CaCuF4 [Pnc2] by r2SCAN+U -> energy separation between the spin-up and spin-down valence band maxima 0.49 eV, absolute difference between majority- and minority-spin CBM energies 2.99 eV
ErH2/α-Ga2O3(0001) interface by r2SCAN with HSE06 band edges (remark: this method failed its lab check; 4f levels left out) -> electron Schottky barrier 0.65 eV, hole Schottky barrier 3.98 eV
CuTi4Se8 [C2/m] by r2SCAN+rVV10 -> magnetization M 0.0 μB/atom
Ga3AlSb4 [Amm2], -1.2% uniaxial strain along [001] by hybrid DFT (HSE06) -> longest Ga bond length in the first coordination shell 2.659 Å, mean transverse normal strain 0.370 %
Pt6B [C2/c], (010) slab, top layer a half layer of Pt, then 2 Pt by DFT (r2SCAN) -> outward relaxation of surface Pt atoms relative to the slab center -0.44 Å
Zn2SiO4 [I-42m], +0.5% uniaxial strain along [001] by mBEEF -> strain energy Es 0.007 meV/atom, uniaxial normal stress (compression negative) 0.218 GPa
YNiAl3 [Pnma] by DFT (r2SCAN) -> second-order elastic constant C44 89.7 GPa, second-order elastic constant C55 47.0 GPa, second-order elastic constant C66 73.7 GPa
PdAu3Zn2 [C2/m] by DFT (r2SCAN) -> reflectance at 450 nm 57 %, reflectance at 550 nm 66 %, reflectance at 633 nm 74 %, reflectance at 650 nm 75 %
Hf12PbGe4C6Bi [P-6] by DFT (r2SCAN) -> formation energy -0.8 eV/atom
SrLaAgSe3 [Pnma] by r2SCAN+rVV10 -> shear modulus G 23.8 GPa, elastic modulus (E) 61.0 GPa, Poisson's ratio (μ) 0.28, density ρ 5.79 g/cm3, bulk modulus −V(∂P/∂V) 45.9 GPa, universal anisotropy 0.34
KSiSe3 [P-1] by r2SCAN+rVV10 -> convex hull distance ΔE_hull 31 meV/atom, E_coh 3.59 eV/atom, density ρ 3.59 g/cm3
Mg6Ni16Ge7 [Fm-3m] by DFT (r2SCAN) -> bulk modulus B0 150 GPa
CaAuZn2Si [I4mm], -3.6% uniaxial strain along [100], other dimensions held by PET-OMAD-S (machine-learned potential) -> lowest zone-centre optic mode frequency (negative when imaginary) 98.15 cm^-1
Rb2HgTeS [P2_1/m] by r2SCAN+rVV10 -> me* 0.26 m_0
Ti4WIr3 [Im-3m] by isotropic Eliashberg theory in PBEsol, with spin-orbit coupling -> Tc (iso. Eliashberg, w/ SOC) 4.0 K
Li13P4N10Cl3 [Fm-3m] by DFT (r2SCAN) -> bulk/shear modulus ratio 1.76, longitudinal wave speed cL 7.44 km/s, shear sound velocity 4.23 km/s, average sound velocity 4.70 km/s, T_Debye 628 K, minimal lattice thermal conductivity (k_min) 1.8 W/(m K)
K2GaAlF6 [R-3] by DFT (r2SCAN) -> in-plane electron effective mass m*ab 1.1 m_0, me* along c 3.7 m_0
CaMg2 [P63/mmc] by DFT (r2SCAN) -> shear modulus G 22 GPa, elastic modulus (E) 54 GPa; vs expt.: shear modulus = 21.3 GPa (Voigt average from measured stiffnesses)
monoclinic LiYO2 by hybrid DFT (HSE06) -> formation energy -3.0 eV/atom
Cu3SbS4 [P-43m] by DFT (r2SCAN) -> density of states at the Fermi level with spin-orbit coupling 0.21 per eV per atom
FrHO [Cmc2_1] by DFT (r2SCAN) -> lattice parameter a 4.407 Å, cell parameter along the b axis 11.75 Å, c 4.619 Å, density ρ 6.663 g/cm3, average nearest-neighbor distance 1.666 Å
chalcopyrite CdSnP2 [I-42d] by r2SCAN+rVV10 -> Bader volume averaged over Cd sites 21.8 Å³, Bader volume averaged over Sn sites 22.3 Å³, Bader volume averaged over P sites 28.4 Å³
Mn5VO8 [P-1] by r2SCAN+U -> bulk modulus B0 124 GPa
Sn3W4S11 [P-3] by r2SCAN+rVV10 -> bulk modulus B0 36 GPa
Hf3Zr3NiSn2 [P-62m] by DFT (r2SCAN) -> Fermi-level DOS projected onto Hf 5d orbitals (per eV per Hf atom) 0.76, Fermi-level DOS projected onto Zr 4d orbitals (per eV per Zr atom) 1.03, Fermi-level DOS projected onto Ni 3d orbitals (per eV per Ni atom) 0.40, Fermi-level DOS projected onto Sn 5s orbitals (per eV per Sn atom) 0.009, Fermi-level DOS projected onto Sn 5p orbitals (per eV per Sn atom) 0.20
Mg3HgS4 [Pmn2_1] by GW (G₀W₀@r2SCAN) -> calculated band gap 3.9 eV
Bi2RhS4 [C2/m] by hybrid DFT (HSE06) -> calculated band gap 0.2 eV
BaPb2IF5 [P4/nmm] by DFT (r2SCAN) -> phonon cut-off frequency ν_max 380 cm^-1, highest zone-centre LO frequency 373 cm^-1, phonon band center 160 cm^-1, Debye temperature from the first moment of the phonon density of states 307 K, maximum phonon gap 0 cm^-1, E_ZPE 29.8 meV/atom
SrPtGeO5 [C2/c], holes by HSE06+SOC -> thermoelectric power (TEP) at 600 K with doping of 1e+18 per cubic centimetre 775 uV/K, thermoelectric power (TEP) at 600 K with doping of 1e+19 per cubic centimetre 576 uV/K, thermoelectric power (TEP) at 600 K with doping of 1e+20 per cubic centimetre 378 uV/K, thermoelectric power (TEP) at 600 K with doping of 1e+21 per cubic centimetre 174 uV/K
Fm-3m Rh2P(100) on Fm-3m NaCl(100) by r2SCAN+rVV10 -> minimum atom–atom distance between film and substrate 2.81 Å, interface dipole 2.04 eV
DyNi9In2 [P4/mbm] by DFT (r2SCAN) -> In 5p PDOS per atom integrated over occupied states 2.5, occupied In 5p band centre relative to EF -4.00 eV
B2 TiCo [Pm-3m], +2% biaxial strain in the (110) plane by DFT (r2SCAN) -> lowest zone-centre optic mode frequency (negative when imaginary) 223.4 cm^-1